Calculations on La3Au4Ga7 [C2/m] with r2SCAN yield a reflectance (450 nm) of 57 %, a reflectance (550 nm) of 61 %, a reflectance (633 nm) of 65 % and a reflectance (650 nm) of 66 %. With r2SCAN+rVV10, we obtain for U3Sb4 [I-43d] a reflectance (450 nm) of 47 %, a reflectance (550 nm) of 48 %, a reflectance (633 nm) of 49 % and a reflectance (650 nm) of 48 %. With r2SCAN, we obtain for Sc5Mg4Ti [P4/mmm] a reflectance (450 nm) of 53 %, a reflectance (550 nm) of 54 %, a reflectance (633 nm) of 58 % and a reflectance (650 nm) of 58 %. Calculations on Ca2MgSn9 [P4/mmm] with r2SCAN yield a reflectance (450 nm) of 80 %, a reflectance (550 nm) of 85 %, a reflectance (633 nm) of 85 % and a reflectance (650 nm) of 86 %. Calculations on CoNi4Zn [P4/mmm] with r2SCAN yield a reflectance (450 nm) of 63 %, a reflectance (550 nm) of 63 %, a reflectance (633 nm) of 67 % and a reflectance (650 nm) of 68 %. With r2SCAN+rVV10, we obtain for trigonal Mo2TeSe2S [No. 156] a reflectance (450 nm) of 46 %, a reflectance (550 nm) of 43 %, a reflectance (633 nm) of 41 % and a reflectance (650 nm) of 42 %. With r2SCAN, we obtain for BaCuSn2 [Cmcm] a reflectance (450 nm) of 56 %, a reflectance (550 nm) of 51 %, a reflectance (633 nm) of 50 % and a reflectance (650 nm) of 50 %. With r2SCAN, we obtain for trigonal CaLaPt2As2 [No. 164] a reflectance (450 nm) of 32 %, a reflectance (550 nm) of 35 %, a reflectance (633 nm) of 44 % and a reflectance (650 nm) of 46 %. With r2SCAN, we obtain for orthorhombic La2Mg3In4 [No. 64] a reflectance (450 nm) of 58 %, a reflectance (550 nm) of 62 %, a reflectance (633 nm) of 64 % and a reflectance (650 nm) of 64 %. With r2SCAN, we obtain for orthorhombic La3Ru2Ga7 [No. 65] a reflectance (450 nm) of 48 %, a reflectance (550 nm) of 47 %, a reflectance (633 nm) of 48 % and a reflectance (650 nm) of 47 %. With r2SCAN, we obtain for InAl [P21/m] a reflectance (450 nm) of 93 %, a reflectance (550 nm) of 91 %, a reflectance (633 nm) of 91 % and a reflectance (650 nm) of 90 %. Calculations on orthorhombic Y2Zn2Ge3 [No. 63] with r2SCAN yield a reflectance (450 nm) of 53 %, a reflectance (550 nm) of 50 %, a reflectance (633 nm) of 50 % and a reflectance (650 nm) of 50 %. Calculations on monoclinic Sc6Sb3As2Te [No. 12] with r2SCAN yield a reflectance (450 nm) of 44 %, a reflectance (550 nm) of 39 %, a reflectance (633 nm) of 40 % and a reflectance (650 nm) of 41 %. With r2SCAN, we obtain for Y2Co2Ag [P4/mbm] a reflectance (450 nm) of 53 %, a reflectance (550 nm) of 53 %, a reflectance (633 nm) of 55 % and a reflectance (650 nm) of 56 %. With r2SCAN, we obtain for orthorhombic SrPt2In [No. 51] a reflectance (450 nm) of 50 %, a reflectance (550 nm) of 55 %, a reflectance (633 nm) of 60 % and a reflectance (650 nm) of 60 %. With r2SCAN, we obtain for B2 GdAg a reflectance (450 nm) of 38 %, a reflectance (550 nm) of 39 %, a reflectance (633 nm) of 52 % and a reflectance (650 nm) of 54 %. Calculations on Zr3NbBi [C2/m] with r2SCAN yield a reflectance (450 nm) of 53 %, a reflectance (550 nm) of 53 %, a reflectance (633 nm) of 56 % and a reflectance (650 nm) of 56 %. With r2SCAN, we obtain for monoclinic Ca3LaRh2 [No. 12] a reflectance (450 nm) of 48 %, a reflectance (550 nm) of 48 %, a reflectance (633 nm) of 53 % and a reflectance (650 nm) of 53 %. Calculations on hexagonal LaAu2In [No. 194] with r2SCAN yield a reflectance (450 nm) of 40 %, a reflectance (550 nm) of 49 %, a reflectance (633 nm) of 54 % and a reflectance (650 nm) of 53 %. With r2SCAN, we obtain for orthorhombic Pd4Cu3Sb [No. 51] a reflectance (450 nm) of 53 %, a reflectance (550 nm) of 56 %, a reflectance (633 nm) of 61 % and a reflectance (650 nm) of 62 %. Calculations on Mg4Ni2GaAl [P-6m2] with r2SCAN yield a reflectance (450 nm) of 50 %, a reflectance (550 nm) of 58 %, a reflectance (633 nm) of 63 % and a reflectance (650 nm) of 64 %. Calculations on Nb8C3N2 [C2/m] with r2SCAN yield a reflectance (450 nm) of 51 %, a reflectance (550 nm) of 52 %, a reflectance (633 nm) of 52 % and a reflectance (650 nm) of 52 %. Calculations on cubic AmO2 [No. 225] with r2SCAN yield a reflectance (450 nm) of 11 %, a reflectance (550 nm) of 6 %, a reflectance (633 nm) of 12 % and a reflectance (650 nm) of 16 %. Calculations on orthorhombic Y6Pd2Zn [No. 71] with r2SCAN yield a reflectance (450 nm) of 53 %, a reflectance (550 nm) of 56 %, a reflectance (633 nm) of 56 % and a reflectance (650 nm) of 56 %.